{"formula": "Sc3O", "sg": "R-3c", "case": "(10-10) surface, 4.8 Å film", "xc": "SG4", "density of states within about 0.2 eV of the Fermi energy [states/eV per atom]": 1.364}
{"formula": "GaAsSb (Sb fraction 0.4375)–GaAs heterointerface, pseudomorphic on GaAs(001)", "xc": "HSE06 + SOC", "conduction band lineup (GaAs measured from GaAs0.5625Sb0.4375) [eV]": -0.151, "valence band lineup (GaAs0.5625Sb0.4375 measured from GaAs) [eV]": 0.590, "calculated energy gap of GaAs0.5625Sb0.4375 [eV]": 0.866, "calculated energy gap of GaAs [eV]": 1.30}